Computed values

Compound	Symmetry	System	Method	Remark	Result	observed
Tl2Zn2CrSe4	#12	-	r2SCAN+rVV10	-	Cr spin moment magnitude (with SOC) 3.56 Bohr magnetons	-
Ba2MgAg7	#115	-	r²SCAN	-	electron occupation of the 5p subshell per barium atom 6.0; mean energy of the filled barium 5p states measured from the Fermi level -14.04 eV; electron occupation of the 4d subshell per silver atom 9.9; mean energy of the filled silver 4d states measured from the Fermi level -4.87 eV	-
ZnO(11-20)/SrMoO4(001) junction	-	-	r2SCAN+rVV10 with HSE06 band edges	-	VBM of ZnO relative to SrMoO4 1.40 eV; CBM of ZnO relative to SrMoO4 -1.26 eV	-
CrMn6Ge6	#191	-	r²SCAN	-	theoretical E_g 0.0 eV	-
FePd6Te	#123	-	r²SCAN	-	mean Bader basin volume V_Bader of Fe 10.9 Å^3; mean Bader basin volume V_Bader of Pd 15.7 Å^3; mean Bader basin volume V_Bader of Te 19.1 Å^3	-
Rh3SnB	I4/mcm	-	r²SCAN	-	compression modulus 217 GPa	-
Ta6IrRh	#200	on the lattice of Mo6IrRh	MGGAC	-	theoretical E_g 0.0 eV	-
CuFeAsO6	#15	-	r2SCAN+U	-	Fe–O nearest-neighbor distance 1.81 angstrom; As–O nearest-neighbor distance 1.82 angstrom; Cu–O nearest-neighbor distance 1.97 angstrom	-
Li2Ba2ThS5	C2/m	-	r2SCAN+rVV10	-	energy above the hull (EAH) 0.0 meV per atom; atomisation energy per atom 5.11 eV/atom; mass density 4.57 g/cm^3; formation energy with SOC -2.165 eV/atom	-
Hg3BeTe4	#121	-	r2SCAN + spin-orbit coupling	The undoped crystal's own electrons and holes change the coefficient by 10 μV/K or more up to 10¹⁹ per cm³ at 600 K and up to 10¹⁹ at 900 K, and the second set's often at heavier doping and lower temperature too. Those values, of which some even have their sign reversed, hang on the gap, and on giving electrons and holes the same relaxation time. r2SCAN usually makes a gap too narrow. HSE06 gives these bands a gap of 0.60 eV	Seebeck coefficient S (undoped, DOS scattering, 300 K) -365 μV/K; Seebeck coefficient S (undoped, DOS scattering, 600 K) -174 μV/K; Seebeck coefficient S (undoped, DOS scattering, 900 K) -119 μV/K	-
Ba2PtSi3	#69	-	r²SCAN	-	shear modulus 39.8 GPa; Young's modulus (Y) 99.6 GPa; transverse contraction ratio 0.25; mass density 6.00 g/cm^3; inverse volume compressibility 65.0 GPa; universal anisotropy index (5G_V/G_R + K_V/K_R − 6) 0.35	-
Ca6Te5Se	C2/m	electrons	r2SCAN + spin-orbit coupling	-	Seebeck coefficient at 600 K and a carrier concentration of 1e+18 cm⁻³ -578 μV/K; Seebeck coefficient at 600 K and a carrier concentration of 1e+19 cm⁻³ -381 μV/K; Seebeck coefficient at 600 K and a carrier concentration of 1e+20 cm⁻³ -192 μV/K; Seebeck coefficient at 600 K and a carrier concentration of 1e+21 cm⁻³ -54 μV/K	-
KAu(SO4)2	#2	-	r2SCAN shifted to the HSE06 gap	-	refractive index at 589 nm in a direction 49° from the b axis 1.62; refractive index at 589 nm for light polarized at 41° to a 2.03; refractive index at 589 nm in a direction 46° from the b axis 2.08	-
ZrCu3Si2	#12	-	r2SCAN+rVV10, from the optical spectrum	-	plasma frequency of the conduction electrons 4.02 eV	-
K2CuGaAs2	#72	-	r2SCAN+rVV10	-	magnetic moment per atom 0.0 μB/atom	-
Sb2Se2S	#160	-	r2SCAN + spin-orbit coupling	The undoped crystal's own electrons and holes change the coefficient by 10 μV/K or more up to 10¹⁸ per cm³ at 600 K and up to 10¹⁹ at 900 K, and the second set's often at heavier doping and lower temperature too. Those values hang on the gap, and on giving electrons and holes the same relaxation time. r2SCAN usually makes a gap too narrow. HSE06 gives these bands a gap of 0.55 eV	Seebeck coefficient S (undoped, DOS scattering, 300 K) -522 μV/K; Seebeck coefficient S (undoped, DOS scattering, 600 K) -320 μV/K; Seebeck coefficient S (undoped, DOS scattering, 900 K) -224 μV/K	-
tetragonal Tl-2201	-	-	r²SCAN	-	K/μ 2.00; longitudinal sound velocity 4.16 km/s; S-wave velocity V_S 2.28 km/s; average elastic wave velocity v_m 2.54 km/s; Debye temperature 300 K; κ_L,min 0.76 W/(m K)	Tl2Ba2CuO6 (Tl-2201): Debye temperature 238 K (polycrystal, calorimetric, low-temperature limit, low-temperature specific heat)
Co3(P2O7)2	P-1	-	r2SCAN+U shifted to the HSE06 gap	-	theoretical absorption edge offset above E_g 0.01 eV; direct absorption onset at α = 10 μm⁻¹ 2.15 eV; ideal solar conversion efficiency of a 0.5 micron thick PV cell without phonon-assisted absorption 24.9 %	-
Rb4AlGa3Si2Ge2	#44	+1.6% uniaxial strain along [001]	GGA-PBEsol	-	lowest ω_opt(Γ) (< 0 if imaginary) 44.47 1/cm	-
a-SiO2-GeO2-Al2O3 (36 mol% GeO2 and 12.4 mol% Al2O3, balance SiO2)	-	-	r²SCAN	a learned potential made the glass	static k value 4.814	-
CaFeO2I	#12	-	r2SCAN+U shifted to the HSE06 gap	-	theoretical absorption edge offset above E_g 0.82 eV; direct absorption onset at α = 10 μm⁻¹ 3.60 eV; direct absorption coefficient at 589 nm 0.00 per μm; ideal solar conversion efficiency of a 0.5 micron thick PV cell without phonon-assisted absorption 4.7 %	-
ZrV2O6	#8	-	r2SCAN+U	-	elastic constant C44 90.7 GPa; elastic constant C55 90.2 GPa; elastic constant C66 47.3 GPa; elastic constant C15 4.2 GPa; elastic constant C25 -26.5 GPa; elastic constant C35 -48.3 GPa	-
SrMg2PtGa	#107	-	r²SCAN	-	imaginary part of the dielectric constant due to interband transitions at 3 eV 7.2; imaginary part of the dielectric constant due to interband transitions at 5 eV 3.6	-
perovskite YGaO3	Pnma	Zr on Y's site, in the growth that favours it most	r2SCAN with HSE06 band edges	further charges may be stable	formation energy (charge +1, Fermi level at VBM) -2.76 eV; formation energy (charge 0, Fermi level at VBM) 2.28 eV	-
Ba7H12F2	#174	-	r²SCAN	-	mass density 4.39 g/cm^3; signed distance to the hull of all other phases (positive above) 55 meV per atom; atomisation energy per atom 3.19 eV/atom	-
iron monoaluminide (FeAl)	#166	-	r²SCAN	-	DOS at the Fermi level 0.57 per eV per atom	-
α-germanium telluride	#160	valence-band holes	HSE06 + spin-orbit coupling	-	Seebeck coefficient at 900 K and a carrier concentration of 1e+19 cm⁻³ 391 μV/K; Seebeck coefficient at 900 K and a carrier concentration of 1e+20 cm⁻³ 242 μV/K; Seebeck coefficient at 900 K and a carrier concentration of 1e+21 cm⁻³ 97 μV/K	-
In5Al2As7	I-4m2	-	TASK	-	theoretical largest eigenvalue gap in the neighborhood of the Fermi level 1.243 eV; theoretical E_LUMO − E_HOMO 1.243 eV	-
Li2Pt3B	#212	-	r²SCAN	-	imaginary part of the dielectric constant due to interband transitions at 3 eV 10; imaginary part of the dielectric constant due to interband transitions at 5 eV 4.7	-
Cs2MgCl4	#62	-	r2SCAN+rVV10 shifted to the HSE06 gap	-	direct absorption onset at α = 1 μm⁻¹ 6.73 eV; theoretical absorption edge offset above E_g 0.21 eV; direct absorption onset at α = 10 μm⁻¹ 7.64 eV; direct absorption coefficient at 589 nm 0.00 per μm; ideal solar conversion efficiency of a 0.5 micron thick PV cell without phonon-assisted absorption 0.0 %	-
MgZnTe2	#122	-	r2SCAN+rVV10	-	one-dimensional rms displacement of Mg atoms at 298 K 0.133 angstrom; one-dimensional rms displacement of Zn atoms at 298 K 0.132 angstrom; one-dimensional rms displacement of Te atoms at 298 K 0.117 angstrom	-
Sr3Ca2LaTe6	C2/m	-	r2SCAN+rVV10	-	Sr 4d partial density of states at the Fermi level per eV per Sr atom 0.28; Ca 3d partial density of states at the Fermi level per eV per Ca atom 0.17; La 5d partial density of states at the Fermi level per eV per La atom 1.16; La 4f partial density of states at the Fermi level per eV per La atom 0.12; Te 5s partial density of states at the Fermi level per eV per Te atom 0.001; Te 5p partial density of states at the Fermi level per eV per Te atom 0.030	-